First-principles data

| compound | space group | case | theory | remark | result |
|---|---|---|---|---|---|
| In0.5Ga0.5P0.125Sb0.875/CdS0.6875Se0.3125 on InAs(110) | - | - | HSE06 + spin-orbit coupling | this method failed a lab check: barrier for electrons | conduction-band edge of CdS$_{0.6875}$Se$_{0.3125}$ above that of In$_{0.5}$Ga$_{0.5}$P$_{0.125}$Sb$_{0.875}$ -0.487 eV |
| Ba$_2$Mn$_5$Ge$_4$ | C2/m, #12 | - | r2SCAN | - | distance between the nearest manganese and germanium atoms 2.49 Å; Mn–Mn nearest-neighbor distance 2.63 Å; distance between the nearest barium and germanium atoms 3.38 Å |
| LiScS$_2$ | R$\bar{3}$m, #166 | - | r2SCAN | - | energy above hull (E$_{hull}$) 0.0 meV atom⁻¹; cohesive energy per atom 4.90 eV atom⁻¹; density 2.69 g/cm³ |
| LiZn(100) on an InGaSb$_2$(100) [zincblende (110)] substrate | - | - | r2SCAN+rVV10 | this method failed a lab check: work of separation | work of interfacial separation 1.17 J/m^2 |
| CaMn$_2$Al$_9$ | P6/mmm, #191 | - | r2SCAN | - | N_3d(E$_F$) of Ca in states/(eV·Ca atom) 0.12; N_3d(E$_F$) of Mn in states/(eV·Mn atom) 0.43; N_3p(E$_F$) of Al in states/(eV·Al atom) 0.11 |
| PaRu3Ga2 | P-3m1 | - | r2SCAN | - | lightness (L*) 77; a* value 0.00; b* (CIELAB color) 0.00; chroma in the CIE L*a*b* colour space 1 |
| fergusonite LaNbO4 | C2/c | O vacancy, site 8f at 0.15 0.29 0.66 | r2SCAN with HSE06 band edges | further charges may be stable | PL band width W(300 K) for hole capture by the +1 state 0.69 eV |
| CH$_6$ClNO | Pbcm, #57 | - | r2SCAN+rVV10 | - | DOS effective mass m$_d$* of the conduction band 0.75 m0; electron effective density of states (Nc) at 300 K 1.6e+19 cm^-3; gap to the next-higher conduction band 0.46 eV; hole effective mass 1.5 m0; hole density-of-states effective mass 2.5 m0; valence band effective density of states N$_v$ at 300 K 9.8e+19 cm^-3 |
| PbZnF$_6$ | R$\bar{3}$, #148 | - | r2SCAN | - | calculated smallest direct gap 2.55 eV; calculated fundamental gap including spin–orbit effects 2.56 eV |
| Ba2Ca2As2O | I4/mmm | neutral Ca-on-Ba antisite, 35-atom cell, from the pure elements | HSE06 | doubtful: it includes the strain energy of another functional's geometry | ΔE$_f$ 0.23 eV |
| Nb$_8$Cu | I4/mmm, #139 | - | HSE06 | - | atomic volume 17.3 Å3/atom |
| monoclinic gallia | - | F dopant on an O site paired with a C dopant on an O site | PBE0 | the host may rearrange around C_O–F_O(+3); the host may rearrange around C_O(+2) | E$_{bind}$ for C$_\text{O}$ (q = +2) + F$_\text{O}$ (q = +1) → (C$_\text{O}$-F$_\text{O}$) (q = +3) (energy released on pairing) -0.30 eV |
| Sr$_3$Al$_8$ | Immm, #71 | - | r2SCAN | - | N_4d(E$_F$) of Sr in states/(eV·Sr atom) 0.48; N_3p(E$_F$) of Al in states/(eV·Al atom) 0.34 |
| RbKPb$_2$As$_2$ | P3m1, #156 | neutral As vacancy defect (site 1 of 2), 24-atom cell, from the pure elements | PBEsol | - | ΔE$_f$ 1.26 eV |
| CsYCdSe$_3$ | Cmcm, #63 | - | r2SCAN+rVV10 | - | centroid of the occupied Se 4p PDOS (E$_{VBM}$ = 0) -1.62 eV |
| orthorhombic iron disulphide | - | at 600 K | r2SCAN | - | cubic anharmonicity of the forces at classical thermal amplitudes as a percentage of the harmonic term 14; Γ$_{4ph}$ as a percentage of Γ$_{total}$ for heat-carrying phonons 14; percentage of lattice thermal conductivity from wave-like tunnelling 1 |